Simulation summary

compound & symmetry & theory & result \\
\hline
NaB$_{2}$F$_{8}$ & C2/m, no. 12 & r2SCAN+rVV10 & magnetic polarization J 0.088 T \\
SnSc$_{2}$ & Pnma, no. 62 & r2SCAN & magnetic polarization J 0.022 T; spin polarization at E$_{F}$ 41 % \\
Cr$_{5}$FrTe$_{8}$ & C2/m, no. 12 & r2SCAN+rVV10 & magnetic polarization J 0.45 T; spin polarization at E$_{F}$ 96 % \\
PtFe$_{2}$Ta & I$\bar{4}$m2, no. 119 & r2SCAN & magnetic polarization J 0.88 T; spin polarization at E$_{F}$ -53 % \\
Sn$_{3}$NiLa$_{4}$ & Pmm2, no. 25 & r2SCAN & magnetic polarization J 0.001 T; spin polarization at E$_{F}$ 10 % \\
CrBaRbO$_{4}$ & Pnma, no. 62 & r2SCAN+U & magnetic polarization J 0.096 T \\
CeNaRb$_{2}$At$_{6}$ & Fm$\bar{3}$m, no. 225 & r2SCAN+rVV10 & magnetic polarization J 0.023 T \\
MoNpNaO$_{6}$ & P$\bar{3}$1c, no. 163 & r2SCAN & magnetic polarization J 0.19 T; spin polarization at E$_{F}$ 100 % \\